Q: What does r2SCAN+rVV10 give for phosphorus pentasulfide (P-1)?
A: The Pugh's ratio B/G is 1.78, the longitudinal acoustic velocity is 2.93 km/s, the S-wave velocity VS is 1.66 km/s, the mean sound velocity vm is 1.85 km/s, the characteristic Debye temperature Θ is 188 K and the minimum lattice thermal conductivity κ_min is 0.41 W/m-K.